{"compound": "orthorhombic KBOS", "space_group": "Ima2, #46", "method": "r2SCAN+rVV10", "unit cell volume [Å³]": 330.4, "number of formula units Z": 4, "volume per atom [Å³]": 20.65}
{"compound": "orthorhombic AgAuCuSbTe₄", "space_group": "P222, #16", "method": "r2SCAN", "unit cell volume [Å³]": 218.6, "number of formula units Z": 1}
{"compound": "orthorhombic WRh₂Ni", "space_group": "Amm2, #38", "method": "HSE06", "cell volume [Å³]": 210.5, "number of atoms in the cell": 16}
{"compound": "hexagonal Ba₂Li₂CS", "space_group": "P6̄m2, #187", "method": "r2SCAN", "volume of the conventional unit cell (6 atoms) [Å³]": 131.6}
{"compound": "Lu2Zr2BS3", "space_group": "P-3m1", "method": "PBE", "cell volume V (Z = 1) [Å³]": 144.5, "volume per atom [Å³]": 18.06}
{"compound": "orthorhombic ZrTi₃N₄O₂", "space_group": "Amm2, #38", "method": "MACE-MPA-0 (machine-learned potential)", "unit cell volume [Å³]": 307.1, "number of atoms in the cell": 20, "volume per atom [Å³]": 15.35}
{"compound": "rhombohedral TaVGe₂", "space_group": "R3̄m, #166", "method": "PBE", "remark": "not the ground state", "unit-cell volume (hexagonal axes) [Å³]": 205.7, "number of formula units Z": 3}
{"compound": "hexagonal CoB", "space_group": "P6₃/mmc, #194", "method": "LDA", "conventional cell volume [Å³]": 31.23, "number of formula units Z": 2}